Calculated properties

* Ba$_2$BiO$_5$Sc (Ima2, #46): r²SCAN total magnetic moment 0.00 μB per formula unit
* Ir$_3$Ni (R-3m, #166): WC magnetic moment 0.00 μB per formula unit
* Ba2RuFeO6 (Fm-3m): HSE (remark: other calculations of this phase find no net moment) total spin moment 8.0 μB per formula unit
* CCo$_8$F$_9$Mg$_4$NO$_{40}$Si$_{16}$ (P1, #1): r2SCAN+U+rVV10 (remark: the magnetic order is undecided) net moment 24.00 μB per formula unit
* Co$_4$PdPt$_3$ (Cm, #8): BEEF-vdW (remark: another spin order may be lower) magnetic moment 9.04 μB per formula unit
* Pt3InAl2 (P6/mmm): r²SCAN net moment per formula unit 0.00 μB
* CoFe$_3$MnNi$_3$ (Imm2, #44): optPBE-vdW (remark: another spin order may be lower) magnetic moment 10.69 μB per formula unit
* BiCsF$_4$ (Cmc2$_1$, #36): rev-vdW-DF2 total magnetic moment per formula unit 0.00 μB
* 3R-NbSe2 (R3m): r2SCAN+rVV10 net moment 0.89 μB per formula unit
* Nb$_4$O$_{24}$Sr$_7$Zr$_4$ (R3, #146): GGA-PBEsol magnetic moment per formula unit 0.00 μB
* Cu$_2$F$_9$K$_3$Pb (P-3m1, #164): r²SCAN net magnetic moment 2.00 μB per formula unit
* Mn$_{11}$Nb$_4$V$_3$ (P-3m1, #164): r²SCAN (remark: the magnetic order is undecided) magnetic moment per formula unit 4.22 μB